ScNaTe2 [P-42_1m]; LDA; atomic volume: 27.0 Å³/atom
Al2TeSSe [Cc]; PBEsol+D3(BJ); atomic volume: 26.3 Å³/atom